DFT results

Compound & Space group & System & Functional & Remark & Result & experimental value \\
\hline
Cs2MnF5 & P4/mmm & - & r2SCAN+U & - & K/G 1.79; speed of longitudinal sound waves 3.19 km/s; speed of sound (transverse waves) 1.80 km/s; mean sound velocity v$_{m}$ 2.00 km/s; Debye temperature θ$_{D}$ 214 K; minimum phonon thermal conductivity 0.49 W/m-K & - \\
Ca$_{6}$As$_{2}$PI$_{3}$ & C2/m & - & hybrid DFT (HSE06) & - & theoretical bandgap 2.24 eV & - \\
TiNb$_{2}$ & P-3m1 & spin-orbit: if heavy & r2SCAN with the coupling to phonons & - & electronic heat capacity coefficient calculated with r2SCAN, after any correction for spin-orbit interaction 24.43 mJ/(mol K²) & - \\
ScAlCO & R-3m & - & r2SCAN+SOC & The undoped crystal's own electrons and holes change the coefficient by 10 μV/K or more up to 10¹⁸ per cm³ at 600 K and up to 10¹⁹ at 900 K, and the second set's often at heavier doping and lower temperature too. Those values hang on the gap, and on giving electrons and holes the same relaxation time. r2SCAN usually makes a gap too narrow. HSE06 gives these bands a gap of 1.18 eV & thermoelectric power of the undoped crystal parallel to the c axis at 300 K -1128 μV/K; thermoelectric power of the undoped crystal parallel to the c axis at 600 K -672 μV/K; thermoelectric power of the undoped crystal parallel to the c axis at 900 K -512 μV/K & - \\
UV3O10 & P-1 & - & r2SCAN+U & - & single-crystal elastic constant C24 0.3 GPa; single-crystal elastic constant C25 1.0 GPa; single-crystal elastic constant C26 -10.2 GPa; single-crystal elastic constant C34 -1.3 GPa; single-crystal elastic constant C35 -1.6 GPa; single-crystal elastic constant C36 16.8 GPa & - \\
rutile TiO$_{2}$ & - & - & HISS & - & theoretical bandgap 4.10 eV & band gap = 3.1 eV (rutile, nominal reported gap) \\
RbTiCdAs$_{2}$ & P4$_{2}$22 & - & DFT (r2SCAN) & the magnetic order is undecided & highest magnetic moment on any atom 0.81 Bohr magnetons; saturation magnetisation μ_0M_s 0.08 T; magnitude of the spin polarisation P at the Fermi energy 100 %; energy by which FM order is favored over the best competing order 0.0 meV per magnetic atom & - \\
Ba$_{2}$Y$_{2}$O$_{5}$ & C2/m & - & DFT (r2SCAN) & - & calculated density 5.66 g/cm^3; energy relative to the most stable decomposition products 56 meV per atom; cohesive energy (E$_{coh}$) 6.29 eV per atom & - \\